## thallium cadmium chloride (TlCdCl3) (Pnma)
r2SCAN+rVV10 results
unit cell volume: 514.6 Å³
number of atoms in the cell: 20
volume per atom: 25.73 Å³

## BiAlZn2O6 (R3)
LDA results
unit cell volume (hexagonal axes): 316.3 Å³
number of formula units Z: 3
volume per atom: 10.54 Å³

## SnCdPb2S4 (P4mm)
PBEsol results
conventional cell volume (8 atoms): 191.0 Å³

## Ag4SrSb4 (I4/m)
PBEsol results
cell volume V: 494.3 Å³
number of formula units Z: 2
volume per atom: 27.46 Å³

## Ga4P2AsSb (P-4m2)
r2SCAN results
conventional cell volume: 182.8 Å³
number of formula units Z: 1

## CaKSb (P4/nmm)
rVV10 results
unit cell volume (6 atoms): 231.3 Å³

## Ta3CsSe6 (P31m)
PBE results
cell volume V: 313.5 Å³
number of formula units Z: 1
volume per atom: 31.35 Å³

## cesium trichlorostannate (CsSnCl3) (P2_13)
PBE results
unit cell volume (Z = 4): 858.4 Å³

## Zn2Pt (P-3m1)
HSE06 results
unit cell volume: 44.80 Å³
number of formula units Z: 1
volume per atom: 14.93 Å³

## PtSiCSn (P3m1)
MACE-MPA-0 (machine-learned potential) results
volume of the unit cell: 134.9 Å³
number of atoms in the cell: 8
volume per atom: 16.86 Å³

## CuHoO3 (Pnma)
r2SCAN+U results
unit cell volume: 212.8 Å³
number of atoms in the cell: 20

## AlPrLi2O4 (I-42m)
r2SCAN results
cell volume V: 176.0 Å³
number of formula units Z: 2

## thallium(I) tungstate (Tl2WO4) (P-3m1)
r2SCAN results
unit-cell volume (Z = 2): 280.0 Å³

## CdGa6GeAs8 (Imm2)
r2SCAN results
unit-cell volume (32 atoms): 751.4 Å³

## GeBr2 (P63mc)
r2SCAN+rVV10 results
unit-cell volume: 174.5 Å³
number of formula units Z: 2

## Zn5MgSe4Te2 (P31m)
SevenNet-l3i5 (machine-learned potential) results
unit cell volume: 315.1 Å³
number of atoms in the cell: 12

## GaAlIn2N3As (Amm2)
PET-OMat-S+D3(BJ) (machine-learned potential) results
unit-cell volume (16 atoms): 256.2 Å³

## Ag7Au3 (C2/m)
PBEsol results
unit cell volume (Z = 2): 334.5 Å³

## AlCs2BS4 (Fddd)
r2SCAN+rVV10 results
volume of the unit cell (64 atoms): 1786 Å³

## MgAcSi (P6_3/mmc)
r2SCAN results
unit-cell volume: 164.8 Å³
number of formula units Z: 2
volume per atom: 27.47 Å³

## LuFrO2 (P6_3/mmc)
r2SCAN results
unit cell volume: 147.6 Å³
number of atoms in the cell: 8

## AuGaH2O4 (Pm)
PBE results
unit cell volume: 75.09 Å³
number of atoms in the cell: 8
volume per atom: 9.386 Å³

## 2H-tin(IV) sulfide
revPBE+D3 results
unit cell volume: 65.01 Å³
number of formula units Z: 1
volume per atom: 21.67 Å³

## ThCoAl (C2/m)
r2SCAN results
cell volume V (12 atoms): 234.4 Å³